Calculated properties

## barium calcium cobalt silicide BaCaCo₂Si₂ in Pmma, orthorhombic
r2SCAN meta-GGA results
volume of the unit cell: 274.2 Å³
number of formula units Z: 2

## Ti₂CuAl intermetallic in P4/mmm, tetragonal
r2SCAN meta-GGA results
volume of the unit cell: 60.56 Å³
number of formula units Z: 1

## Ni2ZrGe2 in P4/nmm
PET-OMat-S (machine-learned potential) results
volume of the unit cell: 149.3 Å³
number of atoms in the cell: 10

## barium scandium ruthenium antimonide BaSc₄Ru₂Sb in Cmcm, orthorhombic
DFT (PBE) results
volume of the unit cell (32 atoms): 779.2 Å³
volume per atom: 24.35 Å³

## PaNpN₂Se in I4mm, tetragonal
r2SCAN meta-GGA results
volume of the unit cell (Z = 2): 186.6 Å³
volume per atom: 18.66 Å³

## bismuth tin telluride Bi₂SnTe₂ in P3̄m1, trigonal
r2SCAN+rVV10 results
volume of the unit cell (Z = 3): 505.7 Å³

## WZ gallium arsenide
DFT (PBEsol) results
volume of the unit cell (4 atoms): 90.76 Å³

## HfTi₂Ir₃ intermetallic in P4/mmm, tetragonal
r2SCAN meta-GGA results
volume of the unit cell: 93.60 Å³
number of formula units Z: 1